Within r²SCAN, a random alloy of Hf0.25Cr0.75N (Fm-3m) is found to have an E_form of -1.1 eV atom⁻¹. Ba₂CMo₂O₅ (P4/mmm, tetragonal) was studied in HSE12s, where its computed Eg equals 0.0 eV. Bi₂STe₂ (P2₁/m, monoclinic) was studied in r2SCAN with spin–orbit coupling (remark: The undoped crystal's own electrons and holes change the coefficient by 10 μV/K or more up to 10¹⁹ per cm³ at 300 K, up to 10²⁰ at 600 K and up to 10²¹ at 900 K, and the second set's often at heavier doping and lower temperature too. Those values, of which some even have their sign reversed, hang on the gap, and on giving electrons and holes the same relaxation time. r2SCAN usually makes a gap too narrow. HSE06 gives these bands a gap of 0.18 eV), where its thermopower S (undoped, best-conducting direction, 300 K) equals -238 uV/K, its thermopower S (undoped, best-conducting direction, 600 K) equals -225 uV/K, its thermopower S (undoped, best-conducting direction, 900 K) equals -206 uV/K, its Seebeck coeff. (intrinsic, 2nd most conductive direction, 300 K) equals -30 uV/K, its Seebeck coeff. (intrinsic, 2nd most conductive direction, 600 K) equals 38 uV/K and its Seebeck coeff. (intrinsic, 2nd most conductive direction, 900 K) equals 56 uV/K. LuFe2B2 (I4/mmm) was studied in r²SCAN, where its volume-normalised absorption cross-section of a small spherical particle in water over 400–700 nm equals 14 μm²/μm³ and its volume-normalised absorption cross-section of a small spherical particle in water over 700–1350 nm equals 5.0 μm²/μm³. ZnCoS2 (P-4m2) was studied in HSE06, where its computed lowest direct bandgap equals 3.44 eV. the tetragonal IrO₂(110)/tetragonal Sr₂TiO₄(001) interface was studied in r2SCAN+rVV10 (remark: this method failed a lab check: work of separation), where its work of separation equals 1.58 J/m2. PtSe₂TeY₄ (P2/m, monoclinic) was studied in r2SCAN+rVV10, where its elastic tensor component C11 equals 116 GPa, its elastic tensor component C12 equals 41.8 GPa, its elastic tensor component C13 equals 49.1 GPa, its elastic tensor component C22 equals 125 GPa, its elastic tensor component C23 equals 52.2 GPa and its elastic tensor component C33 equals 104 GPa. Within r2SCAN+rVV10, ClRhSe (P3m1, trigonal) is found to have a magnitude of the Cl quadrupole coupling constant of 6.83 MHz and a max. NQR freq. (Cl) of 3.41 MHz.